## MgHfRhZn in F-43m, #216
r2SCAN results
states at the Fermi level per eV per atom of its element (Hf 5d): 1.17
states at the Fermi level per eV per atom of its element (Rh 4d): 0.41
states at the Fermi level per eV per atom of its element (Zn 3d): 0.023

## Hf<sub>3</sub>MnRh<sub>2</sub> in P4/mmm, #123
r2SCAN results
interband ε2 (3 eV): 17
interband ε2 (5 eV): 13

## ordered Ge<sub>3</sub>Sb<sub>1.5</sub>As<sub>0.5</sub> in Pm, #6
HSE06+D3 results
computed least direct gap: 1.09 eV
density: 5.72 g/cm³
energy above competing phases: 93 meV/atom

## BiI2Cl in C2/m
r2SCAN+rVV10 results
electron mass (along b): 0.29 m_e
electron mass (at 6° from [101]): 1.2 m_e
electron mass (at 7° from [10−1]): 3.1 m_e

## m-hafnium oxide, interstitial hydrogen next to hafnium-site magnesium
HSE06 results
metastable transition level above valence band (0/-1): 0.70 eV
metastable transition level below conduction band (0/-1): 4.99 eV
metastable transition level above valence band (-2/-3): 3.53 eV
metastable transition level below conduction band (-2/-3): 2.16 eV

## Au<sub>2</sub>SbS<sub>2</sub> in C2/m, #12, n-type conduction
r2SCAN+SOC results
remark: The undoped crystal's own electrons and holes change the coefficient by 10 μV/K or more up to 10¹⁹ per cm³ at 900 K, and the second set's often at heavier doping and lower temperature too. Those values hang on the gap, and on giving electrons and holes the same relaxation time. r2SCAN usually makes a gap too narrow. HSE06 gives these bands a gap of 1.18 eV
Seebeck coefficient at 600 K (doping 1e+18 per cm³): -542 μV/K
Seebeck coefficient at 600 K (doping 1e+19 per cm³): -348 μV/K
Seebeck coefficient at 600 K (doping 1e+20 per cm³): -153 μV/K

## strontium pyrovanadate (Sr<sub>2</sub>V<sub>2</sub>O<sub>7</sub>) in C2/m, #12, n-type conduction
HSE06+SOC results
highest power factor over relaxation time (300 K): 13 ×10¹⁰ W/(m K² s)
highest power factor over relaxation time (600 K): 18 ×10¹⁰ W/(m K² s)
highest power factor over relaxation time (900 K): 16 ×10¹⁰ W/(m K² s)

## K2CuMnS4 in Fddd
r2SCAN results
site moments (Cu): -0.07 μB
site moments (Mn): 2.06 μB
site moments (S): -0.04 μB

## Y6SnP2S3 in C2/m
r2SCAN results
electrons per atom (filled shells, Y 4d): 2.0
electrons per atom (filled shells, Sn 5s): 1.3
band centre from the Fermi level (filled shells, Sn 5s): -7.53 eV
electrons per atom (filled shells, Sn 5p): 3.1
band centre from the Fermi level (filled shells, Sn 5p): -1.80 eV
electrons per atom (filled shells, P 3p): 4.0

## Fe<sub>2</sub>Am<sub>2</sub>O<sub>3</sub>Se<sub>2</sub> in I4/mmm, #139
HSE06 results
computed band gap: 1.58 eV

## FeB-type hafnium monoboride in Pnma, #62
r2SCAN results
elastic constant (C44): 188 GPa
elastic constant (C55): 166 GPa
elastic constant (C66): 209 GPa

## ZrSn2S3Se3 in P3m1, P substituting for S (site 3 of 3), 1 in 12
r2SCAN+D3(BJ) results
substitution energy: 2.16 eV

## MgZrMo in P4/nmm, #129
r2SCAN results
plasma frequency: 4.56 eV
rms Fermi velocity: 4.54 ×10⁵ m/s
resistivity times mean free path: 11.8 ×10⁻¹⁶ Ω m²
lowest plasma frequency: 2.70 eV
highest plasma frequency: 5.25 eV
resistivity times mean free path along best axis: 8.77 ×10⁻¹⁶ Ω m²

## CaPt<sub>2</sub>InSi in P4/nmm, #129
r2SCAN results
mean Bader charge (Ca): 1.47 e
mean Bader charge (Pt): -1.52 e
mean Bader charge (In): 0.40 e
mean Bader charge (Si): 1.17 e

## Sr<sub>3</sub>Ag<sub>2</sub>Zn<sub>9</sub> in Immm, #71, neutral strontium-site vacancy, under Sr-rich growth conditions, 2a site at x = 0, y = 0, z = 0
r2SCAN results
unrelaxed formation energy: 2.51 eV
change of net moment: 0.0 μB

## BaCuCmTe3 in Cmcm
r2SCAN+rVV10 results
volume: 31.6 Å³/atom

## Ba<sub>2</sub>Mn(OH)<sub>6</sub> in P2<sub>1</sub>/c, #14
r2SCAN+U shifted to the HSE06 gap results
refractive index at long wavelengths: 1.72
electronic permittivity: 2.97
refractive index at 589 nm: 1.74
birefringence at long wavelengths: 0.008
birefringence at 589 nm: 0.009
Abbe number: 48

## Sr<sub>4</sub>TiN<sub>4</sub> in P-1, #2
AMSET without the carriers' screening of phonons (r2SCAN's bands fitted to HSE06's, with spin-orbit coupling) results
share of polar phonons in the pure crystal's scattering of holes at 600 K: 97 %
ratio of the best axis's peak power factor with holes at 600 K by AMSET to the worst axis's at that doping: 2.6
peak power factor with holes at 600 K by AMSET along the best axis: 3.0 μW/(cm K²)
conductivity with 10¹⁹ holes per cm³ at 600 K by AMSET: 3 S/cm
mobility with 10¹⁹ holes per cm³ at 600 K by AMSET: 2 cm²/(V s)

## CaSe<sub>2</sub> in I4/mcm, #140
r2SCAN shifted to the HSE06 gap results
refractive index at long wavelengths: 2.62
electronic permittivity: 6.85
refractive index at 589 nm: 2.87
birefringence at long wavelengths: 0.539
birefringence at 589 nm: 0.725
onset of direct absorption at 1 per μm: 2.58 eV

## C12H10Dy2O16 in P-1, (1-10) surface, ending in HO over H and H
r2SCAN+rVV10 results
remark: 4f levels left out
filled surface states above valence top: 0.23 eV
tensile surface stress averaged over directions: 0.7 N/m

## amorphous HfAl2O5, Si on O's site
HSE06 results
remark: this method missed its lab check; a learned potential made the glass; often inside a band
standard deviation over sites of the vertical level above valence band (charge -1 to -2): 0.52 eV

## ZnGeAsP in I2<sub>1</sub>2<sub>1</sub>2<sub>1</sub>, #24
HSE06+SOC results
undoped Seebeck coefficient (a, 900 K): -182 μV/K
undoped Seebeck coefficient (b, 900 K): -184 μV/K
undoped Seebeck coefficient (c, 900 K): -188 μV/K

## Sr<sub>2</sub>Ga<sub>2</sub>Te<sub>5</sub> in Pbca, #61
r2SCAN results
volume: 33.7 Å³/atom

## P6222 NbGe2(10-10) on Fd-3m ScNi2(110), fit 3
r2SCAN+rVV10 results
work of separation: 3.76 J/m²
shortest distance across: 2.25 Å
contact potential: -0.436 eV